Calculated properties

Task: estimate the hybrid DFT (HSE06) result for Co7Cu [Fm-3m].
Answer: cell volume V (Z = 4) 382.1 Å³

Task: estimate the DFT (r2SCAN) result for RbCuCl2 [#205].
Answer: cell volume V 523.2 Å³, number of formula units Z 4 and volume per atom 32.70 Å³

Q: What does DFT (r2SCAN) give for Ti2Pt2AlSb [I-42d]?
A: The cell volume V (Z = 4) is 451.7 Å³ and the volume per atom is 18.82 Å³.

Q: What does rev-vdW-DF2 give for B2NSb [#156]?
A: The cell volume V is 49.47 Å³ and the number of atoms in the cell is 4.

Task: estimate the hybrid DFT (HSE06) result for ordered Ba0.5Sr0.5ZnSi0.5Sn0.5 [#156].
Answer: cell volume V (6 atoms) 167.6 Å³ and volume per atom 27.94 Å³

Q: What does r2SCAN+U give for Ni3PtO8 [#212]?
A: The cell volume V (Z = 4) is 522.7 Å³.

Q: What does PBE+D3(BJ) give for HfTaSe4 [#10]?
A: The cell volume V (Z = 1) is 134.1 Å³.

Q: What does DFT (PBEsol) give for PdAg3N [#221]?
A: The cell volume V is 73.83 Å³ and the number of atoms in the cell is 5.